Computed values

Ca2Co2GeN [Immm] by r2SCAN meta-GGA => cell volume V 203.5 Å³, number of atoms in the cell 12
cubic BaF2 [Fm-3m] by MS2 => cell volume V (12 atoms) 241.6 Å³
CTe2 [Cmce, no. 64] by r2SCAN+D3(BJ) => cell volume V (12 atoms) 409.8 Å³
Sr3Fe2O5Br2 [I4/mmm, no. 139] by MACE-MPA-0 (machine-learned potential) => cell volume V 422.8 Å³, number of atoms in the cell 24
Ag2InGaO4 [P-3m1, no. 164] by HSE06 hybrid DFT => cell volume V 107.2 Å³, number of atoms in the cell 8
Ti2NbAlC2 [P3m1] by DFT (PBE) => cell volume V (Z = 2) 156.5 Å³
MgIn2SnAs4 [I-42m, no. 121] by r2SCAN meta-GGA => cell volume V 449.0 Å³, number of atoms in the cell 16
LiLuS2 [R-3m, no. 166] by HSE06 hybrid DFT => cell volume V (hexagonal axes) 233.4 Å³, number of formula units Z 3
Ga2AlAs2P [Cm, no. 8] by GFN1-xTB (tight binding) => cell volume V (Z = 4) 545.1 Å³, volume per atom 22.71 Å³
RuCuAl4 [I422, no. 97] by DFT-LDA => cell volume V (12 atoms) 176.4 Å³
NaMgScTeSe2 [Imm2] by r2SCAN meta-GGA => cell volume V 284.4 Å³, number of atoms in the cell 12
ordered ZnSe0.2Te0.8 [C2/m, no. 12] by revPBE => cell volume V (20 atoms) 470.0 Å³